First-principles data

Calculations on Y4N2O3 in C2/m with PBEsol yield a volume of the unit cell (18 atoms) of 276.9 Å³.
With CHGNet 0.3.0 (machine-learned potential), we obtain for Ti4FeS8 in C2/m a volume of the unit cell (26 atoms) of 439.8 Å³ and a volume per atom of 16.92 Å³.
Calculations on Ti4AuAsO2 in P-6m2 with PBEsol yield a volume of the unit cell (8 atoms) of 103.6 Å³.
With r2SCAN, we obtain for rock-salt scandium monoarsenide a volume of the unit cell (Z = 4) of 164.1 Å³.
With PBE+U, we obtain for Sr2CuO2Br in R-3m a volume of the unit cell (hexagonal axes) of 408.6 Å³ and a number of atoms in the cell of 18.
Calculations on distrontium germanide in Fm-3m with r2SCAN yield a volume of the unit cell (12 atoms) of 447.0 Å³.
Calculations on Heusler TiCo2Ge with MS1 yield a volume of the unit cell of 195.6 Å³ and a number of formula units Z of 4.
With r2SCAN, we obtain for KInSi2O6 in C2/c a volume of the unit cell (Z = 4) of 493.2 Å³.
Calculations on Be3Cd3S5Se in P3m1 with r2SCAN yield a volume of the unit cell (Z = 1) of 241.4 Å³.
With r2SCAN+rVV10, we obtain for CrIrSb4C6O6F26 in P1 a volume of the unit cell (44 atoms) of 657.8 Å³.
Calculations on cadmium(II) selenide in P3121 with PET-MAD-S 1.6 (machine-learned potential) yield a volume of the unit cell (Z = 3) of 152.8 Å³.
With PET-OMat-S (machine-learned potential), we obtain for In2GaAl2As5 in Imm2 a volume of the unit cell (20 atoms) of 516.6 Å³ and a volume per atom of 25.83 Å³.